Computed values

With MACE-MPA-0 (machine-learned potential), we obtain for Al5As3P2 (space group #160) a minimum optical phonon frequency ω_min at the Γ point (imaginary modes negative) of 55.87 cm⁻¹.
With DFT-PBEsol, we obtain for dimanganese arsenide (Mn2As) (space group #129) a current-weighted electron mean free path at 300 K of 2.2 nm and a current spin polarisation magnitude abs(P) of 0.0 %.
With DFT (r2SCAN), we obtain for Nb4Al (space group Fmmm) (+1.5% uniaxial strain along [001]) an electronic density of states near the Fermi level (within about 0.2 eV) of 0.916 states/eV per atom, an E_strained − E_unstrained of 1.868 meV/atom and a σ_uniaxial (tensile > 0) of 2.798 GPa.
With r²SCAN+rVV10, we obtain for the (121) surface plane of Sr4Te3Se (space group #13) (terminated by Sr4Te3Se over Sr4Te3Se) a scalar surface stress ½ Tr f (positive if tensile) of 0.7 N/m.
With DFT (r2SCAN), we obtain for WCoP (space group #62) an average QTAIM charge of W of 0.90 e, an average QTAIM charge of Co of -0.05 e and an average QTAIM charge of P of -0.86 e.
Calculations on α-Na2B4O7 (space group P-1) with vdW-DF-cx yield a lattice parameter along the a axis of 6.552 Å, a lattice parameter b of 8.616 Å, a cell length c of 10.549 Å, a unit cell angle ∠(b, c) of 93.48 °, a unit cell parameter beta of 94.78 ° and a lattice angle γ of 90.73 °.
Calculations on BaCa2LaRu (space group #123) with DFT (r2SCAN) yield a volume scaling exponent of the magnetic moment of 1.60 and an incompressibility K of 26.8 GPa.
With DFT (r2SCAN), we obtain for Y4AsP2Te (space group #65) (keeping the Sc4AsP2Te lattice) a calculated E_gap of 0.00 eV.
Calculations on ScPd2Zn (space group #225) with DFT (r2SCAN) yield a shear modulus μ of 19.4 GPa, a modulus of elasticity of 55.6 GPa, a Poisson's ratio of 0.43, a ρ of 8.52 g/cc, an incompressibility K of 136 GPa and a universal anisotropy factor AU of 25.
With hybrid DFT (HSE06), we obtain for GeSiO3 (space group #148) a minimum optical phonon frequency ω_min at the Γ point (imaginary modes negative) of 155.3 cm⁻¹.
Calculations on MoF3 (space group R-3c) with hybrid DFT (HSE06) yield a highest Mo on-site moment magnitude within atom-centered spheres of 1.75 μ_B. When it is measured, the ordered moment is 3 μB (distorted ReO3 type, for Mo).
Calculations on Nb8Sn (space group Fmmm) with DFT (r2SCAN) (remark: without LO-TO splitting) yield an ω_max(Γ) of 221 cm⁻¹.
Calculations on Ba2Zn2ClF7 (space group #11) with DFT (r2SCAN) yield a magnetic moment of 0.00 μB per atom.
Calculations on MgZn4Te5 (space group #119) with DFT-PBEsol yield a static εr of 10.8.
With DFT (r2SCAN), we obtain for TaNb2C3 (space group C2/m) an average QTAIM charge of Ta of 2.04 e, an average QTAIM charge of Nb of 1.83 e and an average QTAIM charge of C of -1.90 e.
Calculations on La2Pt3Zn2 (space group #63) with DFT (r2SCAN) yield a plasma frequency ωp of 2.96 eV, an rms band velocity at the Fermi level of 3.52 ×10⁵ m/s, a product of electrical resistivity ρ and carrier mean free path λ of 21.6 ×10⁻¹⁶ Ω m², a plasma frequency along the direction where it is lowest of 2.85 eV, a ħω_p (max) of 3.15 eV and a ρ0λ along the best axis of 18.9 ×10⁻¹⁶ Ω m².